r2SCAN+U gives Ba3NiRu2O9 (space group P-3m1, trigonal) a bulk modulus K of 152 GPa.
DFT (r2SCAN) predicts that Nb5VRu4 (space group C2/m, monoclinic) has a bulk modulus K of 227 GPa.
DFT (r2SCAN) gives SrCuZn(PO4)2 (space group P-1, triclinic) a bulk modulus K of 94 GPa.
vdW-DF-C09 predicts that RhSn2 (space group Fm-3m) has a bulk modulus K of 108 GPa.
r2SCAN+rVV10 gives Hg11Te12 (space group P-42m) a bulk modulus K of 36 GPa.
DFT (r2SCAN) gives TiPdAu6 (space group C2/m) a bulk modulus K of 159 GPa.
DFT (r2SCAN) predicts that Ta8Rh (space group R-3, rhombohedral) has a bulk modulus K of 213 GPa.
DFT (r2SCAN) gives Sc3Fe2Si4 (space group C2/m, monoclinic) a bulk modulus K of 111 GPa.
DFT (r2SCAN) gives LuAu3Al7 (space group R-3c, rhombohedral) a bulk modulus K of 115 GPa.
DFT (r2SCAN) predicts that Sc3Pd4Ga (space group P4/mmm, tetragonal) has a bulk modulus K of 128 GPa.
DFT (r2SCAN) gives CsVO3 (space group Pbcm, orthorhombic) a bulk modulus K of 24 GPa. As measured, it has a bulk modulus of 62.9 GPa (single crystal, linear P-V fit, diamond-anvil single-crystal XRD).
DFT (r2SCAN) gives Zn2As2O7 (space group C2/c) a bulk modulus K of 72 GPa.
PET-OMat-S (machine-learned potential) gives Cr2Ni3Ir3 (space group Fmmm, orthorhombic) a bulk modulus K of 243 GPa.
r2SCAN+U+rVV10 gives CrF4 (space group P21/c, monoclinic) a bulk modulus K of 36 GPa.
DFT (r2SCAN) gives SrCu4Al6 (space group P-6m2, hexagonal) a bulk modulus K of 96 GPa.
DFT (r2SCAN) predicts that InGaSn3 (space group P21/m) has a bulk modulus K of 40 GPa.